First-principles data

tetragonal titanium diantimonide (space group I4/mcm, no. 140), holes by r²SCAN with spin–orbit coupling (remark: The undoped crystal's own electrons and holes change the coefficient by 10 μV/K or more up to 10²¹ per cm³ at 300 K, up to 10²¹ at 600 K and up to 10²¹ at 900 K, and the second set's often at heavier doping and lower temperature too. Those values, of which some even have their sign reversed, hang on the overlap, and on giving electrons and holes the same relaxation time. HSE06 gives these bands no gap) → highest power factor over relaxation time (300 K) 4.9 ×10¹⁰ W/(m K² s), highest power factor over relaxation time (600 K) 13 ×10¹⁰ W/(m K² s), highest power factor over relaxation time (900 K) 18 ×10¹⁰ W/(m K² s)
Zr4TaN5 (space group I4/mmm) by r2SCAN meta-GGA → volume 12 Å³/atom